Calculated properties

Q: What does r2SCAN give for orthorhombic Dy2B4C (Immm)?
A: The Dy 5d partial density of states at the Fermi level per eV per Dy atom is 0.35, the B 2p partial density of states at the Fermi level per eV per B atom is 0.14 and the C 2p partial density of states at the Fermi level per eV per C atom is 0.17.

Task: estimate the r2SCAN result for NbPtAuZn (P4mm).
Answer: Nb 4d partial density of states at the Fermi level per eV per Nb atom 1.14, Pt 5d partial density of states at the Fermi level per eV per Pt atom 0.23, Au 5d partial density of states at the Fermi level per eV per Au atom 0.13 and Zn 3d partial density of states at the Fermi level per eV per Zn atom 0.006

Task: estimate the r2SCAN result for tetragonal Mg4VPt15 (P4/mmm).
Answer: V 3d partial density of states at the Fermi level per eV per V atom 1.51 and Pt 5d partial density of states at the Fermi level per eV per Pt atom 0.83

Task: estimate the r2SCAN result for tetragonal CaCo2N2 (I4/mcm).
Answer: Ca 3d partial density of states at the Fermi level per eV per Ca atom 0.087, Co 3d partial density of states at the Fermi level per eV per Co atom 0.29 and N 2p partial density of states at the Fermi level per eV per N atom 0.090

Task: estimate the r2SCAN result for tetragonal Mn2Rh9Ir (P4/mmm).
Answer: Mn 3d partial density of states at the Fermi level per eV per Mn atom 0.48, Rh 4d partial density of states at the Fermi level per eV per Rh atom 1.02 and Ir 5d partial density of states at the Fermi level per eV per Ir atom 1.02

Q: What does r2SCAN give for orthorhombic CaCo6Ge6 (Immm)?
A: The Ca 3d partial density of states at the Fermi level per eV per Ca atom is 0.17, the Co 3d partial density of states at the Fermi level per eV per Co atom is 0.67, the Ge 4s partial density of states at the Fermi level per eV per Ge atom is 0.023 and the Ge 4p partial density of states at the Fermi level per eV per Ge atom is 0.16.

Task: estimate the r2SCAN result for tetragonal BaMg6Zn2 (P4/mmm).
Answer: Ba 5d partial density of states at the Fermi level per eV per Ba atom 1.19 and Zn 3d partial density of states at the Fermi level per eV per Zn atom 0.006

Q: What does r2SCAN give for monoclinic Y2Ni5B4 (C2/m)?
A: The Y 4d partial density of states at the Fermi level per eV per Y atom is 0.41, the Ni 3d partial density of states at the Fermi level per eV per Ni atom is 0.51 and the B 2p partial density of states at the Fermi level per eV per B atom is 0.25.